Ba8Hf3Sb4O24 [I4/mmm] was studied in r2SCAN, where its bulk/shear modulus ratio equals 1.58, its compressional wave velocity equals 5.94 km/s, its shear wave velocity equals 3.48 km/s, its vm equals 3.86 km/s, its Debye temperature equals 471 K and its κph,min equals 1.2 W m-1 K-1. Within r2SCAN, NbWCr2 [Fm-3m, #225] (remark: metallic, and in good metals electrons carry most of the heat) is found to have a bulk/shear modulus ratio of 2.57, a compressional wave velocity of 5.70 km/s, a shear wave velocity of 2.89 km/s, a vm of 3.23 km/s, a Debye temperature of 398 K and a κph,min of 1.1 W m-1 K-1. potassium amide [P2_1/m, #11] was studied in r2SCAN+rVV10, where its bulk/shear modulus ratio equals 1.78, its compressional wave velocity equals 4.51 km/s, its shear wave velocity equals 2.56 km/s, its vm equals 2.84 km/s, its Debye temperature equals 363 K and its κph,min equals 0.98 W m-1 K-1. LaYZn2As2O2 [P4mm, #99] was studied in r2SCAN, where its bulk/shear modulus ratio equals 2.33, its compressional wave velocity equals 4.46 km/s, its shear wave velocity equals 2.33 km/s, its vm equals 2.60 km/s, its Debye temperature equals 295 K and its κph,min equals 0.73 W m-1 K-1. Cu6SnWSe8 [F-43m, #216] was studied in r2SCAN, where its bulk/shear modulus ratio equals 2.39, its compressional wave velocity equals 3.69 km/s, its shear wave velocity equals 1.91 km/s, its vm equals 2.14 km/s, its Debye temperature equals 226 K and its κph,min equals 0.52 W m-1 K-1. Within r2SCAN, La3SbO3 [C2/m, #12] is found to have a bulk/shear modulus ratio of 2.41, a compressional wave velocity of 4.62 km/s, a shear wave velocity of 2.39 km/s, a vm of 2.67 km/s, a Debye temperature of 283 K and a κph,min of 0.66 W m-1 K-1. TiCoSi [Pnma, #62] was studied in r2SCAN (remark: metallic, and in good metals electrons carry most of the heat), where its bulk/shear modulus ratio equals 1.76, its compressional wave velocity equals 7.51 km/s, its shear wave velocity equals 4.27 km/s, its vm equals 4.75 km/s, its Debye temperature equals 603 K and its κph,min equals 1.6 W m-1 K-1. Within r2SCAN, MgZr4Ir5 [P4/mmm, #123] (remark: metallic, and in good metals electrons carry most of the heat) is found to have a bulk/shear modulus ratio of 5.15, a compressional wave velocity of 4.25 km/s, a shear wave velocity of 1.67 km/s, a vm of 1.89 km/s, a Debye temperature of 218 K and a κph,min of 0.63 W m-1 K-1. Mg2RhTe [Cmcm] was studied in r2SCAN (remark: metallic, and in good metals electrons carry most of the heat), where its bulk/shear modulus ratio equals 1.73, its compressional wave velocity equals 4.74 km/s, its shear wave velocity equals 2.71 km/s, its vm equals 3.01 km/s, its Debye temperature equals 323 K and its κph,min equals 0.73 W m-1 K-1. Within r2SCAN, KEu2CuS6 [Fddd] is found to have a bulk/shear modulus ratio of 1.81, a compressional wave velocity of 3.30 km/s, a shear wave velocity of 1.86 km/s, a vm of 2.07 km/s, a Debye temperature of 213 K and a κph,min of 0.47 W m-1 K-1. Within r2SCAN, Ca4AlGe3 [Pmm2, #25] (remark: metallic, and in good metals electrons carry most of the heat) is found to have a bulk/shear modulus ratio of 1.32, a compressional wave velocity of 5.44 km/s, a shear wave velocity of 3.34 km/s, a vm of 3.69 km/s, a Debye temperature of 373 K and a κph,min of 0.78 W m-1 K-1. Within r2SCAN, TmMn6Ga2Sn4 [P6/mmm] (remark: metallic, and in good metals electrons carry most of the heat) is found to have a bulk/shear modulus ratio of 1.25, a compressional wave velocity of 4.24 km/s, a shear wave velocity of 2.64 km/s, a vm of 2.91 km/s, a Debye temperature of 330 K and a κph,min of 0.77 W m-1 K-1. Within r2SCAN, Ca2Pt2Sn [C2/c] (remark: metallic, and in good metals electrons carry most of the heat) is found to have a bulk/shear modulus ratio of 2.35, a compressional wave velocity of 3.82 km/s, a shear wave velocity of 1.99 km/s, a vm of 2.22 km/s, a Debye temperature of 234 K and a κph,min of 0.54 W m-1 K-1. Pb2(BO3)Br [P321, #150] was studied in r2SCAN, where its bulk/shear modulus ratio equals 2.19, its compressional wave velocity equals 2.91 km/s, its shear wave velocity equals 1.55 km/s, its vm equals 1.73 km/s, its Debye temperature equals 187 K and its κph,min equals 0.44 W m-1 K-1. Pd3Sn2Sb [Cmcm] was studied in r2SCAN (remark: metallic, and in good metals electrons carry most of the heat), where its bulk/shear modulus ratio equals 3.75, its compressional wave velocity equals 4.14 km/s, its shear wave velocity equals 1.84 km/s, its vm equals 2.07 km/s, its Debye temperature equals 227 K and its κph,min equals 0.59 W m-1 K-1. CaTiSi2O7 [C2] was studied in r2SCAN, where its bulk/shear modulus ratio equals 2.24, its compressional wave velocity equals 8.67 km/s, its shear wave velocity equals 4.59 km/s, its vm equals 5.13 km/s, its Debye temperature equals 678 K and its κph,min equals 2.0 W m-1 K-1. K2Mn(SO4)2·2H2O [P-1, #2] was studied in r2SCAN+U, where its bulk/shear modulus ratio equals 2.21, its compressional wave velocity equals 4.73 km/s, its shear wave velocity equals 2.52 km/s, its vm equals 2.81 km/s, its Debye temperature equals 367 K and its κph,min equals 1.0 W m-1 K-1. Within r2SCAN, Sr3NiGa3 [C2/m, #12] (remark: metallic, and in good metals electrons carry most of the heat) is found to have a bulk/shear modulus ratio of 2.31, a compressional wave velocity of 3.50 km/s, a shear wave velocity of 1.83 km/s, a vm of 2.05 km/s, a Debye temperature of 204 K and a κph,min of 0.45 W m-1 K-1. NbNi2Cu [Pmmn, #59] was studied in r2SCAN (remark: metallic, and in good metals electrons carry most of the heat), where its bulk/shear modulus ratio equals 3.13, its compressional wave velocity equals 5.76 km/s, its shear wave velocity equals 2.73 km/s, its vm equals 3.07 km/s, its Debye temperature equals 395 K and its κph,min equals 1.2 W m-1 K-1. Sr4MgZn [P4/mmm, #123] was studied in r2SCAN (remark: metallic, and in good metals electrons carry most of the heat), where its bulk/shear modulus ratio equals 1.44, its compressional wave velocity equals 3.34 km/s, its shear wave velocity equals 2.01 km/s, its vm equals 2.22 km/s, its Debye temperature equals 193 K and its κph,min equals 0.35 W m-1 K-1. Within r2SCAN, Y3TaB7 [Cmcm] (remark: metallic, and in good metals electrons carry most of the heat) is found to have a bulk/shear modulus ratio of 1.20, a compressional wave velocity of 7.44 km/s, a shear wave velocity of 4.67 km/s, a vm of 5.14 km/s, a Debye temperature of 664 K and a κph,min of 1.8 W m-1 K-1. Ca2ZnAl [Amm2] was studied in r2SCAN (remark: metallic, and in good metals electrons carry most of the heat), where its bulk/shear modulus ratio equals 1.60, its compressional wave velocity equals 4.86 km/s, its shear wave velocity equals 2.84 km/s, its vm equals 3.15 km/s, its Debye temperature equals 313 K and its κph,min equals 0.66 W m-1 K-1. HfRhAu2 [P4/nmm, #129] was studied in r2SCAN (remark: metallic, and in good metals electrons carry most of the heat), where its bulk/shear modulus ratio equals 3.03, its compressional wave velocity equals 3.95 km/s, its shear wave velocity equals 1.89 km/s, its vm equals 2.12 km/s, its Debye temperature equals 246 K and its κph,min equals 0.65 W m-1 K-1. CaMg2Au2In2 [R-3m, #166] was studied in r2SCAN (remark: metallic, and in good metals electrons carry most of the heat), where its bulk/shear modulus ratio equals 2.07, its compressional wave velocity equals 3.42 km/s, its shear wave velocity equals 1.85 km/s, its vm equals 2.07 km/s, its Debye temperature equals 218 K and its κph,min equals 0.50 W m-1 K-1.